DFT results

## 3C-SiC, B_{Si}, 1 in 16
DFT-LDA results
remark: doubtful: it includes the strain energy of another functional's geometry
substitution energy E_sub: 2.43 eV

## PdSe2 (Pa-3), Sb substituting for Se, 1 in 16
SevenNet-l3i5 (machine-learned potential) results
substitution energy E_sub: -0.33 eV

## AlN, Ge_{Al}, under +2.4% of biaxial strain in the (0001) plane, 1 in 36
DFT-LDA results
remark: doubtful: it includes the strain energy of another functional's geometry
substitution energy E_sub: 4.75 eV

## Cu, Ni_{Cu}, 1 in 27
SevenNet-0 (machine-learned potential) results
substitution energy E_sub: 0.12 eV